DFT results

CsPbF3 [R3c] / PBEsol / unit cell volume (hexagonal axes, Z = 6) 651.0 Å³
tetragonal NbWAl [I4mm] / PBEsol / conventional cell volume (6 atoms) 97.47 Å³
orthorhombic Ca5Pt3Au2 [Cmcm] / r2SCAN / unit cell volume (Z = 4) 950.4 Å³ / volume per atom 23.76 Å³
rhombohedral MgHfN2 [R-3m] / PBEsol / volume of the conventional unit cell (hexagonal axes, 12 atoms) 133.0 Å³
monoclinic HfPdS4 [P2/m] / LDA / conventional cell volume (Z = 1) 112.0 Å³ / volume per atom 18.66 Å³
monoclinic Zr2V2C3 [C2/m] / PBEsol / volume of the unit cell 170.3 Å³ / number of atoms in the cell 14 / volume per atom 12.17 Å³
monoclinic Zr2TiNiPd3As4 [Pm] / r2SCAN / cell volume (Z = 1) 190.3 Å³
tetragonal ordered Sn0.125Ge0.125Si0.75 [I-4] / r2SCAN / unit cell volume (16 atoms) 351.5 Å³
monoclinic PbSn2HgSe4 [P2/m] / r2SCAN / volume of the conventional unit cell (8 atoms) 215.0 Å³
rhombohedral SmScP2 [R-3m] / PET-OMat-S (machine-learned potential) / unit cell volume (hexagonal axes) 258.9 Å³ / number of atoms in the cell 12
monoclinic Zn3SeS2 [Cc] / Stillinger-Weber (force field) / volume of the unit cell 504.6 Å³ / number of formula units Z 4
NaKCl2 [Cmcm] / r2SCAN / volume of the unit cell 453.8 Å³ / number of formula units Z 4 / volume per atom 28.36 Å³
rhombohedral InGa3BP5 [R3m] / r2SCAN / conventional cell volume (hexagonal axes, Z = 3) 587.7 Å³ / volume per atom 19.59 Å³
monoclinic K2Er2PaS6 [C2/m] / r2SCAN+rVV10 / volume of the unit cell 608.3 Å³ / number of atoms in the cell 22 / volume per atom 27.65 Å³
tetragonal MnIn [P4/mmm] / PBEsol / cell volume V (Z = 1) 32.57 Å³
YPdRuO5 [P2/m] / r2SCAN / unit cell volume (32 atoms) 375.7 Å³